{"compound": "NaLiV2O6", "space_group": "R3", "method": "QSGW with the vertex", "band gap by QSGW with the vertex [eV]": 4.41, "least direct gap by QSGW with the vertex [eV]": 4.68}